Calculated properties

## triclinic CdGaAlSSe3 (P1), (001)-plane biaxial strain: +2%, cell clamped out of plane
HSE12 results
lowest optical phonon at the zone centre (negative if imaginary): 66.86 cm⁻¹

## GaIn4As3P2 (R3m)
PET-MAD-S 1.6 (machine-learned potential) results
lowest optical phonon at the zone centre (negative if imaginary): 34.73 cm⁻¹

## monoclinic NaC2Se2 (C2/m)
r2SCAN meta-GGA results
lowest optical phonon at the zone centre (negative if imaginary): 43.63 cm⁻¹
mean electronic relative permittivity: 5.313
long-wavelength refractive index (mean over directions): 2.305

## trigonal CaAg2S2 (P-3m1)
PET-MAD-S 1.6 (machine-learned potential) results
lowest optical phonon at the zone centre (negative if imaginary): 71.89 cm⁻¹